We ran r2SCAN on CoRh2Pt (#123) and found that its mean imaginary part of the interband dielectric function from 800 to 2500 nm is 67.

We ran r²SCAN+rVV10 on BaSrIrGe (#160) and found that its mean imaginary part of the interband dielectric function from 800 to 2500 nm is 20.

We ran r2SCAN on HfCuGe (#194) and found that its mean imaginary part of the interband dielectric function from 800 to 2500 nm is 21.